* Ga2ZnMg3Y3 [P-62m]: r2SCAN intraband plasma frequency 2.82 eV, rms Fermi velocity ⟨v_F²⟩^(1/2) 4.18 ×10⁵ m/s, resistivity–mean free path product (ρλ) 28.6 ×10⁻¹⁶ Ω m², minimum unscreened plasma frequency 1.92 eV, ħω_p (max) 4.06 eV, figure of merit ρλ along the optimal transport axis 14.3 ×10⁻¹⁶ Ω m²
* HfZrAl2 [P4/mmm]: r2SCAN intraband plasma frequency 5.06 eV, rms Fermi velocity ⟨v_F²⟩^(1/2) 5.33 ×10⁵ m/s, resistivity–mean free path product (ρλ) 10.6 ×10⁻¹⁶ Ω m², minimum unscreened plasma frequency 4.82 eV, ħω_p (max) 5.18 eV, figure of merit ρλ along the optimal transport axis 10.0 ×10⁻¹⁶ Ω m²
* Ru6MnTa5 [Immm]: r2SCAN intraband plasma frequency 3.75 eV, rms Fermi velocity ⟨v_F²⟩^(1/2) 3.36 ×10⁵ m/s, resistivity–mean free path product (ρλ) 13.9 ×10⁻¹⁶ Ω m², minimum unscreened plasma frequency 3.56 eV, ħω_p (max) 4.10 eV, figure of merit ρλ along the optimal transport axis 11.5 ×10⁻¹⁶ Ω m²
* MgMnO4 [C2221]: r2SCAN+U intraband plasma frequency 0.45 eV, rms Fermi velocity ⟨v_F²⟩^(1/2) 0.90 ×10⁵ m/s, resistivity–mean free path product (ρλ) 232 ×10⁻¹⁶ Ω m², minimum unscreened plasma frequency 0.40 eV, ħω_p (max) 0.53 eV, figure of merit ρλ along the optimal transport axis 184 ×10⁻¹⁶ Ω m²